Calculations on tetragonal As2LaRu2 (#139) with GGA-PBE (remark: metallic, and in good metals electrons carry most of the heat) yield an electronic thermal conductivity by Wiedemann Franz at 300 K (r2SCAN) of 8.60 W/(m K), a Debye mean of the sound speeds of 2.68 km/s, a highest sound speed in any direction of 5.50 km/s, a lowest sound speed in any direction of 1.95 km/s, an acoustic impedance of a polycrystal of 38.2 MRayl and a least lattice thermal conductivity at 300 K by Cahill's model of 0.68 W/(m K).